First-principles data

formula	symmetry	method	phonon-limited TCR at 300 K [% per K]
HfTa3Ga2	Fmm2	Ziman's formula (on r2SCAN's electron-phonon coupling, with PBEsol's spin-orbit correction)	0.351